Compound; Symmetry; System; Method; Remark; Result
Ca1 P2 Sr1 Zn1; Cmc2₁, orthorhombic; C at the P position (C(P)), 4a site at (0, 0.17, 0.73); HSE06; further charges may be stable; "E(0/-1) - E_VBM 0.20 eV; E_CBM - E(0/-1) 0.80 eV"
Ag1 Al1 Se1 Te1; I2₁2₁2₁, orthorhombic; F at the Te position (F(Te)); HSE06; -; "E(+1/-1) - E_VBM 1.37 eV; E_CBM - E(+1/-1) 0.69 eV"
Mo5 Ta1; Cmmm, orthorhombic; -; r²SCAN; -; "crystal density 11.44 g cm⁻³; mean nearest-neighbour distance 2.726 Å; unit-cell edge length a 3.176 Å; b lattice parameter 13.46 Å; lattice constant c 4.487 Å; ⟨d_NN⟩ (Ta site, 8-fold coordination) 2.765 Å"
wurtzite AlSb; -; -; r²SCAN+rVV10 and r²SCAN; -; "highest thickness-shear piezoelectric coupling K² 0.0 %; largest thin-film piezoelectric coefficient e_31,f 0.04 C m⁻²; maximum thin-film energy harvesting figure of merit 0 GPa"